AcCrOsO6 (P312) by r2SCAN+U -> electric field gradient (EFG) V_zz at chromium nuclei -1.67 ×10²¹ V/m², size of the Cr NMR quadrupolar coupling C_Q 6.07 MHz, highest-frequency Cr NQR line 3.06 MHz, electric field gradient (EFG) V_zz at actinium nuclei -16.2 ×10²¹ V/m², η_Q(Ac) 0.61
LiAc₂NpS₆ (P2₁/c, no. 14) by r2SCAN -> electric field gradient (EFG) V_zz at lithium nuclei 0.077 ×10²¹ V/m², η_Q(Li) 0.67, size of the Li NMR quadrupolar coupling C_Q 0.075 MHz, highest-frequency Li NQR line 0.040 MHz, electric field gradient (EFG) V_zz at actinium nuclei -12.9 ×10²¹ V/m², η_Q(Ac) 0.52
La₆Sb₃As₂Te (C2/m, no. 12) by r2SCAN+rVV10 -> electric field gradient (EFG) V_zz at arsenic nuclei -0.78 ×10²¹ V/m², η_Q(As) 0.08, size of the As NMR quadrupolar coupling C_Q 5.88 MHz, highest-frequency As NQR line 2.94 MHz, electric field gradient (EFG) V_zz at tellurium nuclei -1.98 ×10²¹ V/m², η_Q(Te) 0.13
Ba₂CeTcO₆ (Fm3̄m, no. 225) by r2SCAN -> electric field gradient (EFG) V_zz at barium nuclei 0.039 ×10²¹ V/m², η_Q(Ba) 0.00, size of the Ba NMR quadrupolar coupling C_Q 0.224 MHz, highest-frequency Ba NQR line 0.112 MHz, electric field gradient (EFG) V_zz at technetium nuclei 0.092 ×10²¹ V/m², η_Q(Tc) 0.00
CsZn₂AsH₂ (Cmcm, no. 63) by r2SCAN -> electric field gradient (EFG) V_zz at cesium nuclei -1.99 ×10²¹ V/m², η_Q(Cs) 0.64, size of the Cs NMR quadrupolar coupling C_Q 0.165 MHz, highest-frequency Cs NQR line 0.034 MHz, electric field gradient (EFG) V_zz at zinc nuclei -2.64 ×10²¹ V/m², η_Q(Zn) 0.24
CsAgBiBr₆ (C2, no. 5) by r2SCAN+rVV10 -> electric field gradient (EFG) V_zz at bismuth nuclei 13.0 ×10²¹ V/m², η_Q(Bi) 0.75, size of the Bi NMR quadrupolar coupling C_Q 133 MHz, highest-frequency Bi NQR line 21.1 MHz
Au₁₂Zn₆Ge (R3̄, no. 148) by r2SCAN -> electric field gradient (EFG) V_zz at zinc nuclei -1.71 ×10²¹ V/m², η_Q(Zn) 0.86, size of the Zn NMR quadrupolar coupling C_Q 5.05 MHz, highest-frequency Zn NQR line 1.37 MHz, electric field gradient (EFG) V_zz at germanium nuclei -2.91 ×10²¹ V/m², η_Q(Ge) 0.00
ScFeCo2Sb2 (Pmn21) by r2SCAN -> electric field gradient (EFG) V_zz at scandium nuclei 0.87 ×10²¹ V/m², η_Q(Sc) 0.39, size of the Sc NMR quadrupolar coupling C_Q 4.61 MHz, highest-frequency Sc NQR line 0.971 MHz, electric field gradient (EFG) V_zz at iron nuclei 0.59 ×10²¹ V/m², η_Q(Fe) 0.27
FrGaSeS (P-1) by r2SCAN+rVV10 -> electric field gradient (EFG) V_zz at francium nuclei 14.6 ×10²¹ V/m², η_Q(Fr) 0.28, electric field gradient (EFG) V_zz at gallium nuclei -1.30 ×10²¹ V/m², η_Q(Ga) 0.73, size of the Ga NMR quadrupolar coupling C_Q 5.35 MHz, highest-frequency Ga NQR line 2.90 MHz
BaNiIn4 (Cmcm) by r2SCAN -> electric field gradient (EFG) V_zz at barium nuclei 5.56 ×10²¹ V/m², η_Q(Ba) 0.76, size of the Ba NMR quadrupolar coupling C_Q 31.7 MHz, highest-frequency Ba NQR line 17.3 MHz, electric field gradient (EFG) V_zz at nickel nuclei -0.82 ×10²¹ V/m², η_Q(Ni) 0.18
Mn₂TaSe₄ (P1̄, no. 2) by r2SCAN -> electric field gradient (EFG) V_zz at tantalum nuclei 7.23 ×10²¹ V/m², η_Q(Ta) 0.13, size of the Ta NMR quadrupolar coupling C_Q 554 MHz, highest-frequency Ta NQR line 118 MHz
Zr₄RhAg (Cmmm, no. 65) by r2SCAN -> electric field gradient (EFG) V_zz at rhodium nuclei -2.03 ×10²¹ V/m², η_Q(Rh) 0.41, electric field gradient (EFG) V_zz at silver nuclei -7.54 ×10²¹ V/m², η_Q(Ag) 0.12
Na₃Tl(NO₃)₄ (R32, no. 155) by r2SCAN -> electric field gradient (EFG) V_zz at sodium nuclei -0.22 ×10²¹ V/m², η_Q(Na) 0.62, size of the Na NMR quadrupolar coupling C_Q 0.546 MHz, highest-frequency Na NQR line 0.290 MHz, electric field gradient (EFG) V_zz at thallium nuclei -5.64 ×10²¹ V/m², η_Q(Tl) 0.00
Pt2O2F3 (C2/c) by r2SCAN -> electric field gradient (EFG) V_zz at oxygen nuclei -20.2 ×10²¹ V/m², η_Q(O) 0.09, size of the O NMR quadrupolar coupling C_Q 12.5 MHz, highest-frequency O NQR line 3.75 MHz
Sc3RhZn2 (Cmmm) by r2SCAN -> electric field gradient (EFG) V_zz at rhodium nuclei -2.24 ×10²¹ V/m², η_Q(Rh) 0.01, electric field gradient (EFG) V_zz at zinc nuclei -0.51 ×10²¹ V/m², η_Q(Zn) 0.28, size of the Zn NMR quadrupolar coupling C_Q 1.51 MHz, highest-frequency Zn NQR line 0.446 MHz
NiV₅(PO₄)₆ (P1, no. 1) by r2SCAN+U -> electric field gradient (EFG) V_zz at nickel nuclei 0.93 ×10²¹ V/m², η_Q(Ni) 0.97, size of the Ni NMR quadrupolar coupling C_Q 3.66 MHz, highest-frequency Ni NQR line 2.10 MHz
Sr₄Bi₂O (I4/mmm, no. 139) by r2SCAN+rVV10 -> electric field gradient (EFG) V_zz at bismuth nuclei -7.29 ×10²¹ V/m², η_Q(Bi) 0.00, size of the Bi NMR quadrupolar coupling C_Q 74.4 MHz, highest-frequency Bi NQR line 12.4 MHz, electric field gradient (EFG) V_zz at oxygen nuclei 4.01 ×10²¹ V/m², η_Q(O) 0.00
C₁₆H₁₆N₂O₄Zn (P2/c, no. 13) by r2SCAN+rVV10 -> electric field gradient (EFG) V_zz at nitrogen nuclei -5.87 ×10²¹ V/m², η_Q(N) 0.07, size of the N NMR quadrupolar coupling C_Q 2.90 MHz, highest-frequency N NQR line 2.23 MHz, electric field gradient (EFG) V_zz at zinc nuclei 2.65 ×10²¹ V/m², η_Q(Zn) 0.18
Ba₂SrSc₂O₆ (I4/mmm, no. 139) by r2SCAN -> electric field gradient (EFG) V_zz at barium nuclei -7.00 ×10²¹ V/m², η_Q(Ba) 0.00, size of the Ba NMR quadrupolar coupling C_Q 40.0 MHz, highest-frequency Ba NQR line 20.0 MHz, electric field gradient (EFG) V_zz at strontium nuclei -3.32 ×10²¹ V/m², η_Q(Sr) 0.00
CsRa₂Nb₃O₁₀ (P4/mmm, no. 123) by r2SCAN -> electric field gradient (EFG) V_zz at cesium nuclei 1.98 ×10²¹ V/m², η_Q(Cs) 0.00, size of the Cs NMR quadrupolar coupling C_Q 0.164 MHz, highest-frequency Cs NQR line 0.035 MHz, electric field gradient (EFG) V_zz at radium nuclei 4.86 ×10²¹ V/m², η_Q(Ra) 0.00
Np₂BrF₆ (C2/m, no. 12) by r2SCAN+U -> electric field gradient (EFG) V_zz at bromine nuclei 24.5 ×10²¹ V/m², η_Q(Br) 0.25, size of the Br NMR quadrupolar coupling C_Q 183 MHz, highest-frequency Br NQR line 92.4 MHz
LiTl₂HgBr₅ (Cmc2₁, no. 36) by r2SCAN+rVV10 -> electric field gradient (EFG) V_zz at lithium nuclei 0.067 ×10²¹ V/m², η_Q(Li) 0.39, size of the Li NMR quadrupolar coupling C_Q 0.064 MHz, highest-frequency Li NQR line 0.033 MHz
VW2Se4S2 (P3m1) by r2SCAN+rVV10 -> electric field gradient (EFG) V_zz at vanadium nuclei -6.81 ×10²¹ V/m², η_Q(V) 0.00, size of the V NMR quadrupolar coupling C_Q 8.56 MHz, highest-frequency V NQR line 1.83 MHz
C₉H₁₀ClCuNO₃P (P1̄, no. 2) by r2SCAN+rVV10 -> electric field gradient (EFG) V_zz at nitrogen nuclei -4.92 ×10²¹ V/m², η_Q(N) 0.02, size of the N NMR quadrupolar coupling C_Q 2.43 MHz, highest-frequency N NQR line 1.84 MHz, electric field gradient (EFG) V_zz at copper nuclei -4.68 ×10²¹ V/m², η_Q(Cu) 0.59
FeCo4 (C2/m) by r2SCAN -> electric field gradient (EFG) V_zz at iron nuclei -1.12 ×10²¹ V/m², η_Q(Fe) 0.23
ZrNb₂Ga₂ (P4/mbm, no. 127) by r2SCAN -> electric field gradient (EFG) V_zz at zirconium nuclei 2.91 ×10²¹ V/m², η_Q(Zr) 0.00, size of the Zr NMR quadrupolar coupling C_Q 12.4 MHz, highest-frequency Zr NQR line 3.71 MHz, electric field gradient (EFG) V_zz at niobium nuclei -4.19 ×10²¹ V/m², η_Q(Nb) 0.43
Sc2ZrP2 (P4/mbm) by r2SCAN -> electric field gradient (EFG) V_zz at scandium nuclei 0.73 ×10²¹ V/m², η_Q(Sc) 0.85, size of the Sc NMR quadrupolar coupling C_Q 3.88 MHz, highest-frequency Sc NQR line 0.766 MHz, electric field gradient (EFG) V_zz at zirconium nuclei -2.64 ×10²¹ V/m², η_Q(Zr) 0.00
LiAg(BF₄)₂ (P3̄m1, no. 164) by r2SCAN -> electric field gradient (EFG) V_zz at boron nuclei -0.21 ×10²¹ V/m², η_Q(B) 0.00, size of the B NMR quadrupolar coupling C_Q 0.203 MHz, highest-frequency B NQR line 0.102 MHz
NaWSbO6 (Imma) by r2SCAN -> electric field gradient (EFG) V_zz at antimony nuclei 2.60 ×10²¹ V/m², η_Q(Sb) 0.26, size of the Sb NMR quadrupolar coupling C_Q 34.2 MHz, highest-frequency Sb NQR line 10.1 MHz
Ba₂Co₃N₂ (Cmce, no. 64) by r2SCAN -> electric field gradient (EFG) V_zz at barium nuclei -17.2 ×10²¹ V/m², η_Q(Ba) 0.46, size of the Ba NMR quadrupolar coupling C_Q 98.3 MHz, highest-frequency Ba NQR line 50.8 MHz, electric field gradient (EFG) V_zz at nitrogen nuclei -2.34 ×10²¹ V/m², η_Q(N) 0.60
PdAuTe₄ (P2/m, no. 10) by r2SCAN+rVV10 -> electric field gradient (EFG) V_zz at palladium nuclei 1.59 ×10²¹ V/m², size of the Pd NMR quadrupolar coupling C_Q 25.4 MHz, highest-frequency Pd NQR line 7.56 MHz
Tl₃BiI₄Br₂ (C2, no. 5) by r2SCAN+rVV10 -> electric field gradient (EFG) V_zz at bismuth nuclei -7.76 ×10²¹ V/m², η_Q(Bi) 0.15, size of the Bi NMR quadrupolar coupling C_Q 79.2 MHz, highest-frequency Bi NQR line 13.2 MHz, electric field gradient (EFG) V_zz at bromine nuclei 16.4 ×10²¹ V/m², η_Q(Br) 0.51